Simulation summary

## K3Hg2CdF9 (space group P-3m1)
r²SCAN results
electron density-of-states effective mass: 0.44 m₀
effective density of states in the conduction band at 300 K: 7.3e+18 per cm³
E_CB2 − E_CB1: 2.67 eV
hole eff. mass: 1.0 m₀
valence-band density-of-states effective mass: 6.7 m₀
valence-band effective DOS at 300 K: 4.3e+20 per cm³

## Sc4GeCl6 (space group No. 55)
r2SCAN+rVV10 results
mean Bader effective charge QB of Sc: 1.69 e
mean Bader effective charge QB of Ge: -2.07 e
mean Bader effective charge QB of Cl: -0.78 e

## SmRbSe2 (space group No. 166)
r2SCAN+rVV10 results
electron band mass: 0.52 m₀

## KVOCl4 (space group C2)
r2SCAN+rVV10 results
me* (3° from [001]): 1.9 m₀
effective electron mass in the b direction: 22 m₀
electron effective mass m* along a direction tilted 3° from the reciprocal axis a*: 28 m₀

## Cu3TaS4(110) [P-43m]/BiTaO4(010) [Pnna] interface
r2SCAN+rVV10 with HSE06 band edges results
ΔEv (Cu3TaS4 relative to BiTaO4): 1.82 eV

## Sc2GeO5 (space group No. 15)
HSE results
calculated minimum direct band gap: 6.21 eV

## Pd2TmSi2 (space group No. 139)
r²SCAN results
1D u_rms(Tm) at 0 K: 0.034 Å
1D u_rms(Pd) at 0 K: 0.037 Å
1D u_rms(Si) at 0 K: 0.048 Å

## Rb2U3O14Te2 (space group No. 2)
r2SCAN shifted to the HSE06 gap results
long-wavelength limit of the optical refractive index n∞: 1.87
high-frequency dielectric constant ε∞: 3.49
refractive index n (λ = 589 nm): 1.91
optical anisotropy Δn in the long-wavelength limit: 0.103
589 nm birefringence: 0.112
Abbe number Vd: 27

## Zr3O (space group No. 155)
r²SCAN results
Drude momentum relaxation time of electrons at 300 K in r2SCAN, with any spin-orbit coupling correction included: 17.3 fs
phonon contribution to the electrical resistivity at 77 K (Ziman formula): 14.97 μΩ-cm
unscreened plasma frequency (r2SCAN, spin-orbit corrected where applicable): 1.67 eV
relative increase in electron-phonon resistivity with temperature at 300 K in r²SCAN (spin-orbit correction included, if any): 0.371 % per K
resistivity anisotropy ρ_max/ρ_min (r2SCAN, with any spin-orbit correction): 2.29
lowest principal value of ρe-ph at 300 K from r2SCAN with any correction for spin-orbit interaction: 63.51 μΩ-cm

## Cu3Au2Ge (space group Cmmm)
r²SCAN results
ε″ (interband, 0.5 eV): 134
ε″ (interband, 0.75 eV): 84
ε″ (interband, 1 eV): 45
ε″ (interband, 1.25 eV): 22
ε″ (interband, 1.5 eV): 16
ε″ (interband, 2 eV): 14

## Al4Pt3IrCa2 (space group No. 115), Ne_{i}^0, 30-atom cell, from the pure elements
r²SCAN results
ΔEf: 3.44 eV

## Mo0.5Cr0.5P4 (space group No. 15), disordered solid solution
r²SCAN results
mixing enthalpy ΔH_mix: 17.0 meV atom⁻¹
ΔH_mix/[x(1 − x)]: 0.339 eV per shared site
net spin magnetic moment per atom: 0.00 Bohr magnetons per atom
crystallographic density Dx: 4.15 g/cm^3
volume expansion relative to Vegard's rule: -0.5 %

## film of Mo(111) [Im-3m] on Ca(111) [Fm-3m]
r2SCAN+rVV10 results
ideal work of separation (W_sep): 2.27 J/m²
minimum distance across the interface d_min: 2.85 Å
work function difference (Mo minus Ca): 0.87 eV

## Sn2As2Te5 (space group No. 164), -1.5% biaxial strain in the (0001) plane
r2SCAN+rVV10 results
unit-cell edge length a: 4.170 Å
lattice parameter c: 17.56 Å
crystallographic density Dx: 6.438 g/cm^3
mean nearest-neighbour distance: 2.965 Å
shortest As–neighbor distance in the first coordination shell: 2.834 Å
maximum first-shell bond length around arsenic: 3.028 Å

## As4GeS8 (space group No. 216)
HSE results
strong-absorption onset (α = 10 μm⁻¹): 2.319 eV
R(589 nm): 34.49 %
refractive index n (λ = 589 nm): 3.843
extinction coefficient k at 589 nm: 0.099
refractive index n (λ = 193 nm): 1.768
extinction coefficient k at 193 nm: 1.822

## PtV2C (space group No. 194), (10-10) facet
r²SCAN results
surface energy γ: 2.32 J/m²

## InPt3Mg2 (space group No. 164)
r²SCAN results
intraband plasma frequency: 6.91 eV
RMS Fermi velocity: 8.92 ×10⁵ m/s
bulk resistivity × electron mean free path: 9.57 ×10⁻¹⁶ Ω m²
smallest principal plasma frequency: 6.84 eV
largest principal plasma frequency: 6.95 eV
figure of merit ρλ along the optimal transport axis: 9.47 ×10⁻¹⁶ Ω m²

## AlNaFr2F6 (space group No. 166)
HSE results
calculated electronic band gap: 8.40 eV

## AlHf4Si (space group No. 97)
r²SCAN results
wavelength of the reflectance dip: 510 nm
reflectance at the dip: 45 %

## Cd2GeSiP4 (space group No. 82)
r²SCAN results
remark: signs depend on the cell's orientation
piezoelectric coefficient d14: 3.0 pC/N
piezoelectric coefficient d15: 0.5 pC/N
piezoelectric coefficient d31: -0.1 pC/N
piezoelectric coefficient d36: -0.6 pC/N

## In2GeS (space group No. 122)
r²SCAN results
lowest optical phonon frequency at Γ (imaginary shown as negative): 52.26 1/cm

## film of W5Si3(101) [I4/mcm] on Pd3Sn(111) [Pm-3m]
r2SCAN+rVV10 results
ideal work of separation (W_sep): 3.40 J/m²
minimum distance across the interface d_min: 2.40 Å
work function difference (W5Si3 minus Pd3Sn): -0.07 eV

## PaLaS4 (space group No. 166)
r²SCAN results
κ_lat along the a axis at 300 K from the phonon Boltzmann equation in r2SCAN: 6.19 W m⁻¹ K⁻¹
phonon thermal conductivity along b at 300 K from r²SCAN Boltzmann transport calculations: 6.19 W m⁻¹ K⁻¹
κph ∥ c (300 K, BTE, r2SCAN): 5.22 W m⁻¹ K⁻¹
cutoff MFP giving half of the total lattice thermal conductivity at 300 K by the BTE with the r2SCAN meta-GGA: 112.7 nm
lattice contribution to the thermal conductivity at 300 K (directional average, single isotope per element, r2SCAN + BTE): 5.88 W m⁻¹ K⁻¹
four-phonon (4ph) share of scattering among the phonons responsible for heat transport at 300 K from the Peierls–Boltzmann equation in r2SCAN: 5.1 %

## PuPbCsI6 (space group No. 149)
r2SCAN+rVV10 results
E_f: -1.25 eV atom⁻¹